Bi2Se5 [Fdd2] was studied in DFT (r2SCAN), where its unit-cell volume equals 2039 Å³, its number of formula units Z equals 8 and its volume per atom equals 36.41 Å³.
Within DFT (LDA), tetragonal O3W [P4/ncc] is found to have a unit-cell volume (16 atoms) of 209.9 Å³.